Within r2SCAN+rVV10, AgCl2Cs2F2 (Cmce) is found to have an absolute difference between majority- and minority-spin VBM energies of 0.91 eV and an absolute difference between majority- and minority-spin CBM energies of 3.73 eV.
Within r2SCAN+U+rVV10, Cl8Fe2Sc (Cm) is found to have an absolute difference between majority- and minority-spin VBM energies of 0.49 eV and an absolute difference between majority- and minority-spin CBM energies of 1.74 eV.
EuKO4V (Cmcm) was studied in r2SCAN, where its absolute difference between majority- and minority-spin VBM energies equals 3.79 eV and its absolute difference between majority- and minority-spin CBM energies equals 0.43 eV.
Within r2SCAN+rVV10, Cr2K2Te6U (C2/m) is found to have an absolute difference between majority- and minority-spin VBM energies of 0.09 eV and an absolute difference between majority- and minority-spin CBM energies of 1.19 eV.